DFT results

Calculations on Hf2Ru (P4/mmm) with GGA-PBEsol yield a unit-cell volume of 108.4 Å³ and a number of formula units Z of 2.

Calculations on Y4SeS3Te2 (C2) with HSE yield a unit-cell volume of 613.2 Å³ and a number of formula units Z of 2.

With GGA-PBEsol, we obtain for SrGaAlS4 (P4/nbm) a unit-cell volume of 320.6 Å³, a number of atoms in the cell of 14 and a volume per atom of 22.90 Å³.

Calculations on BaMn2As2 (I4/mmm) with GGA-PBEsol yield a unit-cell volume of 209.3 Å³, a number of atoms in the cell of 10 and a volume per atom of 20.93 Å³.

With MACE-MPA-0 (machine-learned potential), we obtain for Sc2In (I4/mmm) a unit-cell volume of 142.7 Å³, a number of atoms in the cell of 6 and a volume per atom of 23.79 Å³.

With r²SCAN, we obtain for Mo3B (P2/m) a unit-cell volume of 1039 Å³ and a number of formula units Z of 20.

With r²SCAN, we obtain for La3As2Se (C2/m) a unit-cell volume of 351.9 Å³, a number of atoms in the cell of 12 and a volume per atom of 29.32 Å³.

Calculations on CoPSe (Pca21) with MACE-MPA-0 (machine-learned potential) yield a unit-cell volume of 177.6 Å³ and a number of atoms in the cell of 12.

Calculations on Rb2MgZnH6 (Fm-3m) with PET-MAD-S 1.6 (machine-learned potential) yield a unit-cell volume of 515.2 Å³ and a number of atoms in the cell of 40.

Calculations on orthorhombic NiSe2 with MACE-MPA-0 (machine-learned potential) yield a unit-cell volume of 108.6 Å³ and a number of atoms in the cell of 6.

With r2SCAN+rVV10, we obtain for C11H13NO3 (P-1) a unit-cell volume (56 atoms) of 481.6 Å³.

With GGA-PBEsol, we obtain for HfZr2Cu (P4/mmm) a unit-cell volume (Z = 1) of 77.28 Å³ and a volume per atom of 19.32 Å³.

With r2SCAN+U, we obtain for spinel CoCr2O4 a unit-cell volume (Z = 8) of 582.4 Å³ and a volume per atom of 10.40 Å³.

With r²SCAN, we obtain for Mg3CuZn2 (P4/mmm) a unit-cell volume of 99.65 Å³ and a number of formula units Z of 1.

With AM05, we obtain for ScAu (Pm-3m) a unit-cell volume (Z = 1) of 37.80 Å³.

With PBE+U, we obtain for BaSr2MnF10 (Cmcm) a unit-cell volume (Z = 4) of 821.5 Å³.

Calculations on RbIBr2 (P63/mmc) with DFT-LDA yield a unit-cell volume (8 atoms) of 390.8 Å³.

Calculations on Ca3Zn4 (Immm) with r²SCAN yield a unit-cell volume (Z = 2) of 339.8 Å³.

Calculations on D88 Ti5Si3 with optB88-vdW yield a unit-cell volume of 247.5 Å³ and a number of atoms in the cell of 16.

Calculations on LuBiF6 (P-6m2) with r²SCAN yield a unit-cell volume of 95.92 Å³, a number of atoms in the cell of 8 and a volume per atom of 11.99 Å³.

With r²SCAN, we obtain for Nb7Mo5 (Cmmm) a unit-cell volume (Z = 2) of 405.6 Å³.

Calculations on YNi2P2 (I4/mmm) with r²SCAN yield a unit-cell volume of 139.2 Å³ and a number of formula units Z of 2.

Calculations on FeNi2As2O8 (Cmce) with PBE+U yield a unit-cell volume of 581.9 Å³ and a number of formula units Z of 4.

With GGA-PBEsol, we obtain for Sr2MgZn (P4/mmm) a unit-cell volume of 125.8 Å³, a number of formula units Z of 1 and a volume per atom of 31.44 Å³.